{"formula": "Ge1 P4 Si1 Zn2", "sg": "I-4", "xc": "GGA-PBEsol", "ΔHf [eV per atom]": -0.27}
{"formula": "Al1 Ga1 Mg1 Pd5", "sg": "Fmm2", "xc": "GGA-PBEsol", "cell volume per atom [Å³ per atom]": 14.5}
{"formula": "ordered In0.75Ga0.25P", "sg": "P-43m", "xc": "HSE06 + SOC", "undoped Seebeck coefficient at 900 K [μV/K]": -519}
{"formula": "Ag3 As1 Ca2 O6", "sg": "C2/m", "xc": "r²SCAN", "Pugh's ratio B/G": 3.20, "compressional wave velocity [km/s]": 5.23, "transverse elastic wave velocity vt [km/s]": 2.46, "average sound speed v_avg [km/s]": 2.77, "TD [K]": 338, "κL,min [W/m-K]": 0.95}